{"compound": "Ba₂GeP₂", "space_group": "P2₁/c, No. 14", "method": "DFT (PBEsol)", "unit cell volume [Å³]": 576.9, "number of formula units Z": 4}
{"compound": "titanium", "space_group": "R3̄m, No. 166", "method": "PW91", "volume of the unit cell (hexagonal axes) [Å³]": 156.7, "number of atoms in the cell": 9, "volume per atom [Å³]": 17.41}
{"compound": "ScFeSi", "space_group": "I4/mmm, No. 139", "method": "r2SCAN meta-GGA", "unit cell volume (12 atoms) [Å³]": 185.9}
{"compound": "Tl₃OAt", "space_group": "P6₃/mmc, No. 194", "method": "PET-MAD-S 1.6 (machine-learned potential)", "conventional cell volume (Z = 2) [Å³]": 313.7}